Q: What does r2SCAN+U give for a (10-14) slab of CrF₃ (chromium trifluoride) [R-3c]?
A: The specific surface energy is 1.00 J m⁻².

Task: estimate the r2SCAN result for La₄ON₃ [Cmmm].
Answer: spectral width of the hyperbolic regime 0.00 eV and mean interband ε″ (800–2500 nm) 0.33

Q: What does r2SCAN give for Au2PtIn [P4/mmm]?
A: The interband imaginary permittivity ε″ at 3 eV is 13 and the interband imaginary permittivity ε″ at 5 eV is 7.3.

Task: estimate the r2SCAN+rVV10 result for Dy₄BIBr₄ [C2/m].
Answer: average QTAIM charge of Dy 1.56 e, average QTAIM charge of B -2.41 e, average QTAIM charge of I -0.76 e and average QTAIM charge of Br -0.77 e

Q: What does RPA@r2SCAN give for AuSnSb [P4/nmm]?
A: The ΔE relative to the F-43m configuration is 17.29 meV per atom.

Task: estimate the r2SCAN result for FeSi-type PdGa.
Answer: EPC constant λ 0.271 and mean free path of electrons at 300 K 12.13 nm

Q: What does r2SCAN give for YSc₃C₂S₂ [P3m1]?
A: The band gap pressure coefficient is -21.3 meV/GPa, the calculated slope of E_g versus the natural logarithm of volume is 2.70 eV, the calculated V(∂E_g^dir/∂V) is 2.16 eV and the B is 127 GPa.

Task: estimate the r2SCAN result for P_S–V_Mo in molybdenite (molybdenum(IV) sulfide) [P6₃/mmc] (remark: P_S–v_Mo(-1) can rearrange into a lower defect; P_S–v_Mo can rearrange into a lower defect).
Answer: (-2/-1) double acceptor level above the valence band 0.58 eV